Calculated properties

r²SCAN gives BaPdAl [P213, No. 198] an energy above the ground-state hull of 2 meV atom⁻¹, an E_coh of 3.89 eV atom⁻¹, a N(EF) of 0.64 per eV per atom, a bare Sommerfeld coefficient of 4.56 mJ/(mol K²) and a mass density of 5.40 g cm⁻³.
PBEsol+DMFT predicts that PdCuGa2 [Fm-3m, No. 225] has a Sommerfeld coefficient of 1.932 mJ/(mol K²).
PBEsol+DMFT gives RuCu8 [I4/mmm, No. 139] a Sommerfeld coefficient of 17.415 mJ/(mol K²).
r²SCAN predicts that BaSrTi2OSe2F2 [I4mm, No. 107] has an energy above the ground-state hull of 70 meV atom⁻¹, an E_coh of 5.32 eV atom⁻¹, a N(EF) of 0.19 per eV per atom, a bare Sommerfeld coefficient of 3.96 mJ/(mol K²) and a mass density of 5.29 g cm⁻³.